Simulation summary

NbTaN (space group P4/nmm) was studied in DFT-HSE06, where its C33 equals 424.2 GPa, its C44 equals 97.45 GPa, its Hill-averaged Poisson ratio equals 0.312, its longitudinal sound velocity vl (polycrystalline) equals 5.981 km s⁻¹, its polycrystalline shear wave velocity equals 3.126 km s⁻¹ and its θD from the mean sound velocity equals 443.3 K.
SnCuZr (space group P63mc) was studied in DFT-PBEsol, where its C33 equals 165.4 GPa, its C44 equals 80.64 GPa, its isotropically averaged Drude plasma energy equals 2.756 eV, its intraband plasma frequency ωp (E ∥ ab) equals 1.761 eV, its c-axis Drude plasma frequency equals 4.074 eV and its ρ × λ (directional average) equals 24.00 10⁻¹⁶ Ω m².
Within DFT-PBEsol, Cs2MgI4 (space group I4/mmm) is found to have a C33 of 26.14 GPa, a C44 of 1.90 GPa, a Hill-averaged Poisson ratio of 0.337, a longitudinal sound velocity vl (polycrystalline) of 2.169 km s⁻¹, a polycrystalline shear wave velocity of 1.075 km s⁻¹ and a θD from the mean sound velocity of 101.2 K.
Within DFT-r2SCAN, Zn4Cd2SeTe5 (space group P3m1) is found to have a C33 of 92.15 GPa, a C44 of 17.12 GPa, a Hill-averaged Poisson ratio of 0.312, a longitudinal sound velocity vl (polycrystalline) of 3.624 km s⁻¹, a polycrystalline shear wave velocity of 1.893 km s⁻¹ and a θD from the mean sound velocity of 204.2 K.
Within DFT-PBEsol, CdNaF3 (space group R3c) is found to have a C33 of 66.68 GPa, a C44 of 24.17 GPa, a Hill-averaged Poisson ratio of 0.342, a longitudinal sound velocity vl (polycrystalline) of 4.348 km s⁻¹, a polycrystalline shear wave velocity of 2.133 km s⁻¹ and a θD from the mean sound velocity of 293.7 K.
Within PBE+D3, VNaSi2O6 pyroxene is found to have a C33 of 258 GPa, a C44 of 58.6 GPa and a C66 of 92.8 GPa.
SrAuP (space group I-4m2) was studied in DFT-HSE06, where its C33 equals 149.0 GPa, its C44 equals 27.28 GPa, its Hill-averaged Poisson ratio equals 0.292, its longitudinal sound velocity vl (polycrystalline) equals 3.912 km s⁻¹, its polycrystalline shear wave velocity equals 2.119 km s⁻¹ and its θD from the mean sound velocity equals 246.2 K.
huntite-type gadolinium iron borate was studied in HSEsol, where its C33 equals 224 GPa, its C44 equals 52.2 GPa and its C66 equals 75.7 GPa.
Within optPBE-vdW, AgCu (space group P-3m1) is found to have a C33 of 162.3 GPa, a C44 of 26.04 GPa, a Hill-averaged Poisson ratio of 0.363, a longitudinal sound velocity vl (polycrystalline) of 3.915 km s⁻¹, a polycrystalline shear wave velocity of 1.817 km s⁻¹ and a θD from the mean sound velocity of 245.1 K.
Within DFT-r2SCAN, SnNi3 (space group I4/mmm) is found to have a C33 of 241.6 GPa, a C44 of 86.92 GPa, a Hill-averaged Poisson ratio of 0.334, a longitudinal sound velocity vl (polycrystalline) of 5.339 km s⁻¹, a polycrystalline shear wave velocity of 2.666 km s⁻¹ and a θD from the mean sound velocity of 383.0 K.
AlHf4PC2 (space group P-6m2) was studied in DFT-PBEsol, where its C33 equals 289.1 GPa, its C44 equals 129.5 GPa, its Hill-averaged Poisson ratio equals 0.215, its longitudinal sound velocity vl (polycrystalline) equals 5.405 km s⁻¹, its polycrystalline shear wave velocity equals 3.257 km s⁻¹ and its θD from the mean sound velocity equals 429.6 K.
Within DFT-PBEsol, ScGaWO6 (space group P-31c) is found to have a C33 of 215.3 GPa, a C44 of 84.88 GPa, a Hill-averaged Poisson ratio of 0.303, a longitudinal sound velocity vl (polycrystalline) of 6.596 km s⁻¹, a polycrystalline shear wave velocity of 3.507 km s⁻¹ and a θD from the mean sound velocity of 522.6 K.